We ran r²SCAN on monoclinic GaAlO3 and found that its thermal expansion coefficient along the a axis at 300 K is 2.6 ppm/K, its αb (300 K) is 5.8 ppm/K and its αc(300 K) is 5.9 ppm/K.